C14H26CoO6 (P-1) by r2SCAN+rVV10 → vibrational entropy (50 K) 47 J/(mol K), vibrational entropy (100 K) 146 J/(mol K), vibrational entropy (200 K) 334 J/(mol K), vibrational entropy (298 K) 484 J/(mol K), vibrational entropy (600 K) 874 J/(mol K), vibrational entropy (1000 K) 1274 J/(mol K)
Zn(HSO4)2 (P21/c) by r²SCAN → vibrational entropy (50 K) 20 J/(mol K), vibrational entropy (100 K) 62 J/(mol K), vibrational entropy (200 K) 143 J/(mol K), vibrational entropy (298 K) 209 J/(mol K), vibrational entropy (600 K) 367 J/(mol K), vibrational entropy (1000 K) 506 J/(mol K)